- Lu8Si4O21 [#1]: r²SCAN conventional cell volume (Z = 1) 416.5 Å³
- CrZnBa3O6 [#167]: PBE+U conventional cell volume (hexagonal axes, 66 atoms) 1018 Å³
- ScZrFeGe2 [C2/m]: r²SCAN+rVV10 conventional cell volume 333.4 Å³, number of atoms in the cell 20
- NaBiS2 [P4/mmm]: PBE+D3(BJ) conventional cell volume 89.34 Å³, number of atoms in the cell 4, volume per atom 22.34 Å³
- AgAlTi2 [#123]: HSE conventional cell volume 65.70 Å³, number of atoms in the cell 4
- Ni2LaSr3O8 [#38]: r²SCAN+U conventional cell volume (Z = 2) 359.5 Å³, volume per atom 12.84 Å³
- ZnGe4(NH3)2S9 [I212121]: HSE conventional cell volume 4093 Å³, number of formula units Z 4, volume per atom 46.51 Å³
- B4CO4 [#82]: PET-OMAD-S (machine-learned potential) conventional cell volume 119.8 Å³, number of formula units Z 2
- WAl [P4/nmm]: WC conventional cell volume 61.53 Å³, number of formula units Z 2
- V4O2HF7 [#1]: r²SCAN conventional cell volume (14 atoms) 160.9 Å³, volume per atom 11.49 Å³
- germanium (Ge): GFN1-xTB (tight binding) conventional cell volume 195.1 Å³, number of atoms in the cell 8
- Rb3TaTe2Se2 [Fmm2]: r²SCAN+rVV10 conventional cell volume 1244 Å³, number of formula units Z 4, volume per atom 38.86 Å³